Computed values

r2SCAN+rVV10 run on trigonal Ca2 Cl2 S1 [P-3m1, #164] finished: exfoliation energy = 11.5 meV/Å², depth of a free layer's highest filled level below the vacuum's = 7.39 eV, net moment of a free layer = 0 μB per nm², calculated excess of a free layer's least direct gap over its band gap = 0.52 eV, calculated excess of a free layer's band gap over the crystal's = 0.11 eV
r2SCAN run on CrBe3 [P63/mmc], no spin finished: energy of formation = 0.05 eV/atom
r2SCAN run on hexagonal B2 La1 [P6/mmm, #191] finished: density = 6.42 g/cm³, energy above competing phases = 258 meV/atom, cohesive energy = 5.70 eV/atom, states at Fermi level = 0.59 per eV per atom
r2SCAN run on tetragonal Ni1 O2 Rb1 [I-42d, #122] finished: density = 4.59 g/cm³, cohesive energy = 4.02 eV/atom